According to PW91, InGaN2 (No. 123) has a conventional cell volume of 46.06 Å³ and a number of formula units Z of 1. At the GGA-PBE level, rock salt lanthanum monoselenide (No. 225) shows a conventional cell volume of 227.6 Å³ and a number of formula units Z of 4.